First-principles data

formula; space group; case; measured; method; remark; result
cobalt phosphoselenide; No. 61; -; -; r2SCAN with spin–orbit coupling; The undoped crystal's own electrons and holes change the coefficient by 10 μV/K or more up to 10¹⁹ per cm³ at 900 K, and the second set's often at heavier doping and lower temperature too. Those values hang on the gap, and on giving electrons and holes the same relaxation time. r2SCAN usually makes a gap too narrow; "undoped Seebeck coefficient (a, 600 K) 66 μV/K; undoped Seebeck coefficient (b, 600 K) 266 μV/K; undoped Seebeck coefficient (b, 900 K) 168 μV/K; undoped Seebeck coefficient (c, 900 K) -169 μV/K"
AgPdSbS₃; No. 19; -; -; DFT (r2SCAN); -; "hole mass (along c) 1.1 m_e; hole mass (along a) 1.1 m_e; hole mass (along b) 1.8 m_e"
crystalline W3TaN4 on amorphous HfO2 with 2 O/nm² between them; -; -; -; DFT (r2SCAN); "a learned potential made the glass; this method failed its lab check"; effective work function 5.112 eV
Nb₁₅Al intermetallic; No. 221; -; -; MACE-MPA-0 (machine-learned potential); -; volume 18.1 Å³/atom
manganese palladium phosphide MnPdP; No. 189; ferromagnetic alignment; -; DFT-PBEsol; -; magnetic moment 0.93 μB/atom
La₃Mo electrode on a-SiO₂; -; -; -; DFT (r2SCAN); a learned potential made the glass; "effective work function 3.196 eV; work function of the parted electrode 2.659 eV"
Zr3Ta; Cmcm; -; -; DFT (r2SCAN); -; "reflectance (450 nm) 53 %; reflectance (550 nm) 52 %; reflectance (633 nm) 56 %; reflectance (650 nm) 57 %"
calcium rhodium nitride Ca₂RhN₂; No. 139; (001) face, 6.1 Å thin film; -; HSEsol; -; calculated band gap 0.00 eV
TbMo2SbO9; C2/c; -; -; DFT (r2SCAN); 4f levels left out; calculated band gap 3.45 eV
KTbS2; R-3m; electrons; -; hybrid DFT (HSE06); -; "Seebeck coefficient at 900 K (doping 1e+18 per cm³) -677 μV/K; Seebeck coefficient at 900 K (doping 1e+19 per cm³) -479 μV/K; Seebeck coefficient at 900 K (doping 1e+20 per cm³) -284 μV/K; Seebeck coefficient at 900 K (doping 1e+21 per cm³) -116 μV/K"
reedmergnerite (NaSi₃BO₈); -; -; -; AM05; -; "elastic constant C33 104 GPa; elastic constant C44 55.0 GPa; elastic constant C66 34.1 GPa"
MgSO4; I-4; -; "MgSO4 (orthorhombic): density 2.93 g/cm³ (observed density); MgSO4 (phase not stated): cohesive energy 2708.1 kJ/mol (298.15 K, atomisation enthalpy at 298 K)"; DFT (r2SCAN); -; "energy above hull 63 meV/atom; cohesive energy 4.73 eV/atom; density 1.96 g/cm³"
Ir2Cu; P-3m1; -; -; DFT (r2SCAN); -; "states at the Fermi level per eV per atom of its element (Ir 5d) 0.83; states at the Fermi level per eV per atom of its element (Cu 3d) 0.22"
Ba₂InO₃Br; No. 129; (001) in-plane biaxial strain of +2%; -; evGW@r2SCAN; -; calculated band gap 3.53 eV
tantalum molybdenum oxide Ta₂Mo₂O₁₁; No. 166; hole carriers; -; r2SCAN with spin–orbit coupling; -; "Seebeck coefficient at 900 K (doping 1e+18 per cm³) 854 μV/K; Seebeck coefficient at 900 K (doping 1e+19 per cm³) 656 μV/K; Seebeck coefficient at 900 K (doping 1e+20 per cm³) 457 μV/K; Seebeck coefficient at 900 K (doping 1e+21 per cm³) 257 μV/K"
ordered RhIn₀.₇₅Ga₀.₂₅; No. 123; -; -; DFT (r2SCAN); -; "shear modulus 70.2 GPa; Young's modulus 186 GPa; Poisson ratio 0.33; density 10.9 g/cm³; hydrostatic bulk modulus 179 GPa; universal anisotropy index 0.63"
lanthanum iridium silicide La₄IrSi₃; No. 25; 193Ir Mössbauer parameters; -; DFT (r2SCAN); -; isomer shift against Ir metal (Ir) 1.56 mm/s
Sr2ZnN2; I4/mmm; Li on Sr's site; -; hybrid DFT (HSE06); further charges may be stable; "transition level above valence band (+1/-1) 0.07 eV; transition level below conduction band (+1/-1) 1.60 eV"
lanthanum rhodium germanide LaRh₃Ge₂; No. 194; -; -; phonons alone in r2SCAN, at 300 K; -; "mean free path of electrons at 300 K in r2SCAN, with any correction for spin-orbit coupling 5.2 nm; phonon-limited resistivity at 300 K 31.37 μΩ cm"
Dy3FeSi2; Pnma; -; -; DFT (r2SCAN); -; "density 7.57 g/cm³; energy above competing phases 63 meV/atom; states at Fermi level 0.65 per eV per atom"
KMnP; P4/nmm; -; -; r2SCAN+rVV10; -; electron effective mass 1.50 m_e
RuCo₂GeSi₂; No. 99; -; -; DFT-PBEsol; -; "density of states within about 0.2 eV of the Fermi level 0.654 states/eV per atom; spin polarisation near the Fermi level -28.91 %; shear modulus (Hill average) 49.80 GPa; Young's modulus (Hill average) 138.2 GPa; elastic constant C11 306.9 GPa; elastic constant C12 197.2 GPa"
Mn₄Co₃ intermetallic; No. 148; substitutional magnesium on the manganese site (next to 6 Co and 2 Mn), substituted fraction x = 1/16; -; MACE-MPA-0 (machine-learned potential); -; substitution energy 0.75 eV
C₁₈H₁₀Br₂N₂O₄; No. 14; -; -; r2SCAN+rVV10; -; formation energy -0.14 eV/atom
SrPd₅Sn₃ intermetallic; No. 63; -; -; r2SCAN+rVV10; -; "density 8.62 g/cm³; energy above competing phases 52 meV/atom; cohesive energy 4.45 eV/atom; states at Fermi level 0.43 per eV per atom"
RuO(SO4); C2/c; -; -; DFT (r2SCAN); -; "mean phonon frequency (Ru) 254 cm-1; mean phonon frequency (S) 675 cm-1; mean phonon frequency (O) 516 cm-1"
thallium lead iron fluoride TlPbFeF₆; No. 143; -; -; hybrid DFT (HSE06); -; calculated band gap 3.78 eV
LaNiCuAl₅ intermetallic; No. 44; -; -; DFT (r2SCAN); -; "plasma frequency 4.57 eV; rms Fermi velocity 6.86 ×10⁵ m/s; resistivity times mean free path 16.8 ×10⁻¹⁶ Ω m²; lowest plasma frequency 4.22 eV; highest plasma frequency 4.97 eV; resistivity times mean free path along best axis 14.9 ×10⁻¹⁶ Ω m²"
indium vanadium fluoride InVF₆; No. 148; -; -; r2SCAN+U shifted to the HSE06 gap; -; "refractive index at long wavelengths 1.50; electronic permittivity 2.25; refractive index at 589 nm 1.51; birefringence at long wavelengths 0.001; birefringence at 589 nm 0.002; Abbe number 65"
C₅H₁₀N₂NiO₈; No. 2; under 4 GPa; -; r2SCAN+rVV10; -; lowest optical phonon at the zone centre (negative if imaginary) 62.08 cm⁻¹
CoNiSn6; C2/m; -; -; DFT (r2SCAN); -; "plasma frequency 3.71 eV; rms Fermi velocity 5.88 ×10⁵ m/s; resistivity times mean free path 22.3 ×10⁻¹⁶ Ω m²; lowest plasma frequency 3.59 eV; highest plasma frequency 3.86 eV; resistivity times mean free path along best axis 19.7 ×10⁻¹⁶ Ω m²"
amorphous ZrO2; -; Te on Zr's site, mean over sites; -; hybrid DFT (HSE06); "this method missed its lab check; a learned potential made the glass"; "vertical level above valence band (charge 0 to +1) 0.46 eV; vertical level below conduction band (charge 0 to +1) 4.75 eV; vertical level above valence band (charge -1 to 0) 2.38 eV; vertical level below conduction band (charge -1 to 0) 2.83 eV"